First-principles data

non-SCC DFTB+LJ (tight binding) predicts that C10H12N2 [Cc] has a theoretical band gap of 3.81 eV.
GGA-PBEsol gives Nd2MnIr4As3 [P-4m2] (remark: doubtful) a density of electronic states g(E) within roughly 0.2 eV on either side of the Fermi level of 1.435 states/eV per atom and a spin polarisation in the vicinity of the Fermi level of 61.40 %.
DFT-LDA predicts that a (001)-oriented TaNb2Mo3 surface [Pmma] (film thickness 9.6 Å) has a density of electronic states g(E) within roughly 0.2 eV on either side of the Fermi level of 1.269 states/eV per atom.
r2SCAN+rVV10 predicts that BaSr3Bi2O [I4mm] has a F_vib(50 K) of 21 meV atom⁻¹, a F_vib(100 K) of 14 meV atom⁻¹, a F_vib(200 K) of -15 meV atom⁻¹, a F_vib(298 K) of -54 meV atom⁻¹, a F_vib(600 K) of -220 meV atom⁻¹ and a F_vib(1000 K) of -500 meV atom⁻¹.
HSE06 hybrid DFT predicts that SrCdZnO3 [P2_1/m] has a theoretical direct band gap of 2.65 eV and a theoretical band gap with SOC of 2.65 eV.
r2SCAN+rVV10 gives Y7P3 [P6_3mc] a number of electrons outside the atoms per formula unit of 0.13.
r2SCAN meta-GGA gives Tl3NpF7 [Cm] a magnetic moment per atom of 0.00 μB/atom.
r2SCAN meta-GGA predicts that CaPd4InSn2 [R-3m] has an elastic tensor component C11 of 163 GPa, an elastic tensor component C12 of 89.3 GPa, an elastic tensor component C13 of 73.8 GPa, an elastic tensor component C33 of 78.5 GPa, an elastic tensor component C44 of 24.9 GPa and an elastic tensor component C14 of -7.2 GPa.